1. NaBiZr2O6 in R3: r2SCAN+D3(BJ)-ATM lowest optical phonon at the zone centre (negative if imaginary) 110.7 cm⁻¹, mean electronic relative permittivity 4.788, long-wavelength refractive index (mean over directions) 2.188, birefringence (extraordinary less ordinary index) -0.097
2. In₂Ga₂SSe₃ in Pm, -3% (001) biaxial strain: rVV10 lowest optical phonon at the zone centre (negative if imaginary) 45.34 cm⁻¹
3. MnRh2Al3 in P4/mmm, +3% biaxial strain in the (110) plane, other dimensions held: HSE06 lowest optical phonon at the zone centre (negative if imaginary) 89.71 cm⁻¹
4. La₂MgCd in P4/mmm: PET-OMat-S (machine-learned potential) lowest optical phonon at the zone centre (negative if imaginary) 77.53 cm⁻¹
5. Sc3HfZn4 in P4/mmm: MACE-MPA-0 (machine-learned potential) lowest optical phonon at the zone centre (negative if imaginary) 68.80 cm⁻¹
6. LuZrPd₂Sb₂ in P3̄m1: MACE-MPA-0 (machine-learned potential) lowest optical phonon at the zone centre (negative if imaginary) -31.03 cm⁻¹
7. Ta₂Al in P6₃/mmc: vdW-DF3-opt2 lowest optical phonon at the zone centre (negative if imaginary) 23.21 cm⁻¹
8. CuZnCl₃ in Cmc2₁: HSE06+D3(BJ) lowest optical phonon at the zone centre (negative if imaginary) -46.36 cm⁻¹